Simulation summary

Within r2SCAN+D3(BJ)-ATM, ordered GaP0.6As0.4(010) (Cm) (slab thickness = 5.9 Å) is found to have a VBM depth below vacuum of 5.49 eV.

Ga2MgZn2 (I4/mmm) was studied in DFT (r2SCAN), where its Zn 3d projected DOS at the Fermi level (states/eV per Zn atom) equals 0.011, its Ga 4s projected DOS at the Fermi level (states/eV per Ga atom) equals 0.036 and its Ga 4p projected DOS at the Fermi level (states/eV per Ga atom) equals 0.40.

Within DFT (r2SCAN), PtRhW (P4/nmm) (lattice fixed to that of WPtCu) is found to have a lowest optical-branch frequency at the BZ center (negative for an imaginary mode) of 53.03 1/cm.

CuPd2O5 (C2/c) was studied in r2SCAN with spin–orbit coupling, where its spin magnetization μ₀M equals 0.14 T.